With HSE06 + spin-orbit coupling, we obtain for the interface of Ge$_{0.21875}$Si$_{0.78125}$ with Sn$_{0.03125}$Si$_{0.96875}$ grown on Si$_{0.75}$Ge$_{0.25}$(001) a conduction band lineup (Sn0.03125Si0.96875 measured from Ge0.21875Si0.78125) of -0.111 eV, a valence band lineup (Ge0.21875Si0.78125 measured from Sn0.03125Si0.96875) of 0.070 eV, a calculated bandgap of Ge0.21875Si0.78125 of 1.023 eV and a calculated bandgap of Sn0.03125Si0.96875 of 0.982 eV.
Calculations on the interface of Ba$_{0.5}$Sr$_{0.5}$Hf$_{0.5}$Ti$_{0.5}$O$_3$ with Y$_{0.5}$La$_{0.5}$ScO$_3$ grown on GdScO$_3$(001) with a dielectric-dependent hybrid + spin-orbit coupling (remark: this method failed a lab check: barrier for electrons) yield a conduction band lineup (Y0.5La0.5ScO3 measured from Ba0.5Sr0.5Hf0.5Ti0.5O3) of 2.067 eV.
With HSE06 + spin-orbit coupling, we obtain for In0.3125Ga0.6875As0.75Sb0.25/Al0.875Ga0.125As0.4375Sb0.5625 on InP(001) a conduction band lineup (Al$_{0.875}$Ga$_{0.125}$As$_{0.4375}$Sb$_{0.5625}$ measured from In$_{0.3125}$Ga$_{0.6875}$As$_{0.75}$Sb$_{0.25}$) of 0.802 eV, a valence band lineup (In$_{0.3125}$Ga$_{0.6875}$As$_{0.75}$Sb$_{0.25}$ measured from Al$_{0.875}$Ga$_{0.125}$As$_{0.4375}$Sb$_{0.5625}$) of 0.184 eV, a calculated bandgap of In$_{0.3125}$Ga$_{0.6875}$As$_{0.75}$Sb$_{0.25}$ of 0.495 eV and a calculated bandgap of Al$_{0.875}$Ga$_{0.125}$As$_{0.4375}$Sb$_{0.5625}$ of 1.48 eV.
Calculations on the interface of β-In$_{0.25}$Al$_{0.75}$GaO$_3$ with β-Ga$_{1.25}$Al$_{0.75}$O$_3$ grown on β-Ga$_2$O$_3$(−201) with a dielectric-dependent hybrid + spin-orbit coupling yield a conduction band lineup (β-Ga1.25Al0.75O3 measured from β-In0.25Al0.75GaO3) of 0.045 eV, a calculated bandgap of β-In0.25Al0.75GaO3 of 5.527 eV and a calculated bandgap of β-Ga1.25Al0.75O3 of 5.731 eV.
Calculations on the interface of In$_{0.4375}$Al$_{0.3125}$Ga$_{0.25}$Sb with Al$_{0.0625}$In$_{0.9375}$As grown on GaSb(110) with HSE06 + spin-orbit coupling yield a conduction band lineup (Al0.0625In0.9375As measured from In0.4375Al0.3125Ga0.25Sb) of -1.032 eV, a valence band lineup (In0.4375Al0.3125Ga0.25Sb measured from Al0.0625In0.9375As) of 0.679 eV, a calculated bandgap of In$_{0.4375}$Al$_{0.3125}$Ga$_{0.25}$Sb of 0.687 eV and a calculated bandgap of Al0.0625In0.9375As of 0.334 eV.
With a dielectric-dependent hybrid + spin-orbit coupling, we obtain for the interface of AgSbO$_3$ with Na$_{0.5}$K$_{0.5}$NbO$_3$ grown on SrTiO$_3$(001) (remark: this method failed a lab check: barrier for electrons) a conduction band lineup (Na0.5K0.5NbO3 measured from AgSbO3) of 1.411 eV.
With HSE06 + spin-orbit coupling, we obtain for In0.75Ga0.25P/In0.125Al0.8125Ga0.0625As0.375P0.625 on GaAs(001) a conduction band lineup (In$_{0.125}$Al$_{0.8125}$Ga$_{0.0625}$As$_{0.375}$P$_{0.625}$ measured from In$_{0.75}$Ga$_{0.25}$P) of 0.096 eV, a valence band lineup (In$_{0.75}$Ga$_{0.25}$P measured from In$_{0.125}$Al$_{0.8125}$Ga$_{0.0625}$As$_{0.375}$P$_{0.625}$) of 0.258 eV, a calculated bandgap of In$_{0.75}$Ga$_{0.25}$P of 1.615 eV and a calculated bandgap of In$_{0.125}$Al$_{0.8125}$Ga$_{0.0625}$As$_{0.375}$P$_{0.625}$ of 1.969 eV.
With a dielectric-dependent hybrid + spin-orbit coupling, we obtain for the interface of β-Ga1.75Al0.25O3 with β-In0.25Al0.75GaO3 grown on β-Ga1.75Al0.25O3(−201) a conduction band lineup (β-In0.25Al0.75GaO3 measured from β-Ga1.75Al0.25O3) of 0.337 eV, a calculated bandgap of β-Ga1.75Al0.25O3 of 5.31 eV and a calculated bandgap of β-In0.25Al0.75GaO3 of 5.57 eV.
Calculations on the interface of Ga$_{0.625}$In$_{0.375}$As with Al$_{0.4375}$In$_{0.5625}$P grown on In$_{0.125}$Ga$_{0.875}$As(001) with HSE06 + spin-orbit coupling yield a conduction band lineup (Al0.4375In0.5625P measured from Ga0.625In0.375As) of 0.576 eV, a valence band lineup (Ga0.625In0.375As measured from Al0.4375In0.5625P) of 0.811 eV, a calculated bandgap of Ga0.625In0.375As of 0.792 eV and a calculated bandgap of Al0.4375In0.5625P of 2.18 eV.
With HSE06 + spin-orbit coupling, we obtain for the interface of Ge with Ga$_{0.5}$Al$_{0.5}$As grown on Ge(110) (remark: this method failed a lab check: barrier for electrons) a conduction band lineup (Ga0.5Al0.5As measured from Ge) of 0.311 eV.
With a dielectric-dependent hybrid + spin-orbit coupling, we obtain for the interface of NaNbO$_3$ with AgTaO$_3$ grown on LaAl$_{0.5}$Sc$_{0.5}$O$_3$(001) (remark: this method failed a lab check: barrier for electrons) a conduction band lineup (AgTaO$_3$ measured from NaNbO$_3$) of 0.553 eV.
Calculations on the interface of Ga$_{0.9375}$In$_{0.0625}$As with In$_{0.3125}$Ga$_{0.6875}$As$_{0.9375}$P$_{0.0625}$ grown on In$_{0.3125}$Ga$_{0.6875}$As$_{0.9375}$P$_{0.0625}$(001) with HSE06 + spin-orbit coupling yield a conduction band lineup (In0.3125Ga0.6875As0.9375P0.0625 measured from Ga0.9375In0.0625As) of -0.141 eV, a valence band lineup (Ga0.9375In0.0625As measured from In0.3125Ga0.6875As0.9375P0.0625) of 0.0695 eV, a calculated bandgap of Ga0.9375In0.0625As of 0.938 eV and a calculated bandgap of In$_{0.3125}$Ga$_{0.6875}$As$_{0.9375}$P$_{0.0625}$ of 0.867 eV.
With a dielectric-dependent hybrid + spin-orbit coupling, we obtain for β-Ga2O3/β-In0.25Ga1.75O3 on β-In0.25Ga1.75O3(−201) a conduction band lineup (β-In$_{0.25}$Ga$_{1.75}$O$_3$ measured from β-Ga$_2$O$_3$) of 0.011 eV, a calculated bandgap of β-Ga$_2$O$_3$ of 4.803 eV and a calculated bandgap of β-In$_{0.25}$Ga$_{1.75}$O$_3$ of 4.757 eV.
With HSE06 + spin-orbit coupling, we obtain for the interface of Ga$_{0.875}$In$_{0.125}$As with Al$_{0.375}$In$_{0.625}$P grown on GaAs(001) a conduction band lineup (Al0.375In0.625P measured from Ga0.875In0.125As) of 0.432 eV, a valence band lineup (Ga0.875In0.125As measured from Al0.375In0.625P) of 0.664 eV, a calculated bandgap of Ga0.875In0.125As of 1.09 eV and a calculated bandgap of Al0.375In0.625P of 2.19 eV.
Calculations on the interface of Cd$_{0.625}$Zn$_{0.375}$Se with Zn$_{0.375}$Cd$_{0.1875}$Mg$_{0.4375}$S$_{0.4375}$Se$_{0.5625}$ grown on InP(001) with HSE06 + spin-orbit coupling yield a conduction band lineup (Zn0.375Cd0.1875Mg0.4375S0.4375Se0.5625 measured from Cd0.625Zn0.375Se) of 0.640 eV, a valence band lineup (Cd0.625Zn0.375Se measured from Zn0.375Cd0.1875Mg0.4375S0.4375Se0.5625) of 0.455 eV, a calculated bandgap of Cd0.625Zn0.375Se of 1.62 eV and a calculated bandgap of Zn$_{0.375}$Cd$_{0.1875}$Mg$_{0.4375}$S$_{0.4375}$Se$_{0.5625}$ of 2.71 eV.